- (Ta2O5)0.408(GeO2)0.423(ZrO2)0.169 glass: r²SCAN+rVV10 (remark: a learned potential made the glass; this method failed its lab check; its conductivities tend to be low) κ at 300 K in the Allen-Feldman model 0.605 W/(m K), thermal diffusivity at 300 K 0.287 mm²/s
- (TiO2)0.548(SiO2)0.376(Ta2O5)0.075 glass: r²SCAN+rVV10 (remark: a learned potential made the glass; this method failed its lab check; its conductivities tend to be low) κ at 300 K in the Allen-Feldman model 0.802 W/(m K), thermal diffusivity at 300 K 0.385 mm²/s
- (Ta2O5)0.538(ZrO2)0.462 glass: r²SCAN+rVV10 (remark: a learned potential made the glass; this method failed its lab check; its conductivities tend to be low) κ at 300 K in the Allen-Feldman model 0.755 W/(m K), thermal diffusivity at 300 K 0.328 mm²/s
- amorphous Ge36P11Se53: r²SCAN+rVV10 (remark: a learned potential made the glass; this method failed its lab check; its conductivities tend to be low) κ at 300 K in the Allen-Feldman model 0.170 W/(m K), thermal diffusivity at 300 K 0.122 mm²/s
- SiO0.348N1.101 glass: r²SCAN+rVV10 (remark: a learned potential made the glass; this method failed its lab check; its conductivities tend to be low) κ at 300 K in the Allen-Feldman model 1.34 W/(m K), thermal diffusivity at 300 K 0.657 mm²/s
- Si12Te80Se8 glass (at.%): r²SCAN+rVV10 (remark: a learned potential made the glass; this method failed its lab check; its conductivities tend to be low) κ at 300 K in the Allen-Feldman model 0.129 W/(m K), thermal diffusivity at 300 K 0.117 mm²/s
- (HfO2)0.832(ZrO2)0.116(Lu2O3)0.053 glass: r²SCAN+rVV10 (remark: a learned potential made the glass; this method failed its lab check; its conductivities tend to be low) κ at 300 K in the Allen-Feldman model 0.851 W/(m K), thermal diffusivity at 300 K 0.334 mm²/s
- C75B25 glass (density 3.028 g/cm³): r²SCAN+rVV10 (remark: a learned potential made the glass; the glass is under strong stress; this method failed its lab check; its conductivities tend to be low) κ at 300 K in the Allen-Feldman model 2.13 W/(m K), thermal diffusivity at 300 K 0.920 mm²/s
- Ge40Te53S7 glass (at.%): r²SCAN+rVV10 (remark: a learned potential made the glass; this method failed its lab check; its conductivities tend to be low) κ at 300 K in the Allen-Feldman model 0.153 W/(m K), thermal diffusivity at 300 K 0.120 mm²/s
- Si83H10N7 glass (density 2.344 g/cm³): r²SCAN+rVV10 (remark: a learned potential made the glass; this method failed its lab check; its conductivities tend to be low) κ at 300 K in the Allen-Feldman model 0.694 W/(m K), thermal diffusivity at 300 K 0.393 mm²/s
- amorphous Ag15Se60Te25: r²SCAN+rVV10 (remark: a learned potential made the glass; this method failed its lab check; its conductivities tend to be low) κ at 300 K in the Allen-Feldman model 0.162 W/(m K), thermal diffusivity at 300 K 0.115 mm²/s
- (ZrO2)0.876(La2O3)0.124 glass: r²SCAN+rVV10 (remark: a learned potential made the glass; this method failed its lab check; its conductivities tend to be low) κ at 300 K in the Allen-Feldman model 0.935 W/(m K), thermal diffusivity at 300 K 0.384 mm²/s
- an amorphous solid of 10.0% Ga, 15.0% Ge, 75.0% Se by atoms: r²SCAN+rVV10 (remark: a learned potential made the glass; this method failed its lab check; its conductivities tend to be low) κ at 300 K in the Allen-Feldman model 0.138 W/(m K), thermal diffusivity at 300 K 0.105 mm²/s
- Sn11As14Te75 glass (at.%): r²SCAN+rVV10 (remark: a learned potential made the glass; this method failed its lab check; its conductivities tend to be low) κ at 300 K in the Allen-Feldman model 0.143 W/(m K), thermal diffusivity at 300 K 0.122 mm²/s
- (Al2O3)0.29(SrO)0.426(HfO2)0.284 glass: r²SCAN+rVV10 (remark: a learned potential made the glass; this method failed its lab check; its conductivities tend to be low) κ at 300 K in the Allen-Feldman model 0.704 W/(m K), thermal diffusivity at 300 K 0.326 mm²/s
- amorphous Ge27As22Se51: r²SCAN+rVV10 (remark: a learned potential made the glass; this method failed its lab check; its conductivities tend to be low) κ at 300 K in the Allen-Feldman model 0.165 W/(m K), thermal diffusivity at 300 K 0.120 mm²/s
- amorphous As29Se71: r²SCAN+rVV10 (remark: a learned potential made the glass; this method failed its lab check; its conductivities tend to be low) κ at 300 K in the Allen-Feldman model 0.144 W/(m K), thermal diffusivity at 300 K 0.109 mm²/s
- (HfO2)0.346(ZrO2)0.324(La2O3)0.117(TiO2)0.212 glass: r²SCAN+rVV10 (remark: a learned potential made the glass; this method failed its lab check; its conductivities tend to be low) κ at 300 K in the Allen-Feldman model 0.848 W/(m K), thermal diffusivity at 300 K 0.347 mm²/s
- Ge21As21S58 glass (at.%): r²SCAN+rVV10 (remark: a learned potential made the glass; this method failed its lab check; its conductivities tend to be low) κ at 300 K in the Allen-Feldman model 0.200 W/(m K), thermal diffusivity at 300 K 0.145 mm²/s
- amorphous Ta61Bi29Al10 oxide: r²SCAN+rVV10 (remark: a learned potential made the glass; this method failed its lab check; its conductivities tend to be low) κ at 300 K in the Allen-Feldman model 0.614 W/(m K), thermal diffusivity at 300 K 0.278 mm²/s
- Ge24Sb37Se39 glass (at.%): r²SCAN+rVV10 (remark: a learned potential made the glass; this method failed its lab check; its conductivities tend to be low) κ at 300 K in the Allen-Feldman model 0.158 W/(m K), thermal diffusivity at 300 K 0.116 mm²/s
- amorphous Ti53Ta30Nb11Si6 oxide: r²SCAN+rVV10 (remark: a learned potential made the glass; this method failed its lab check; its conductivities tend to be low) κ at 300 K in the Allen-Feldman model 0.876 W/(m K), thermal diffusivity at 300 K 0.363 mm²/s